Compound & Symmetry & Method & Result \\
\hline
Cd2ZnO2Cl2 & C2/m & DFT (PBEsol) & unit-cell volume 238.5 Å³; number of formula units Z 2; volume per atom 17.03 Å³ \\
Sr3AlO4F & P4/nmm & r2SCAN+rVV10 & unit-cell volume (Z = 2) 250.0 Å³ \\